First-principles data

With PBEsol+DMFT, we obtain for tetragonal Mn4VFeSi2N2 (I422) a γ of 61.73 mJ/(mol K²).